Crystal	Space group	Theory	Result
KRhSe2 (potassium rhodium selenide)	No. 166	PBE	conventional cell volume (hexagonal axes) 280.9 Å³; number of atoms in the cell 12
BaGa2SiS6	P1	r²SCAN	volume of the unit cell 232.5 Å³; number of formula units Z 1
zinc-blende GaN	No. 216	PET-OMat-S (machine-learned potential)	unit cell volume (8 atoms) 94.06 Å³
ScGa2AlO6 (scandium gallium aluminum oxide)	No. 146	PW91	unit cell volume (hexagonal axes, 30 atoms) 307.9 Å³; volume per atom 10.26 Å³
hcp Mg	No. 194	revTPSS	unit-cell volume 45.28 Å³; number of atoms in the cell 2
ZrCuGe	I4/mmm	r²SCAN	volume of the conventional unit cell (Z = 4) 196.0 Å³; volume per atom 16.33 Å³
Ge5SeS5	P1	PBEsol	unit cell volume 215.2 Å³; number of formula units Z 1
Zr2TiCu	P42/mmc	r²SCAN	unit cell volume (Z = 2) 148.3 Å³
intermetallic InAuPdSn	No. 156	PBEsol	cell volume 83.18 Å³; number of formula units Z 1
InAlSb2 (indium aluminum antimonide)	No. 115	LAK	conventional cell volume 135.8 Å³; number of formula units Z 1; volume per atom 33.95 Å³
chalcopyrite CdGeP2	-	revTPSS	unit cell volume (16 atoms) 360.3 Å³; volume per atom 22.52 Å³
In2GaAl3Sb6	P3m1	PBE	unit cell volume 386.0 Å³; number of formula units Z 1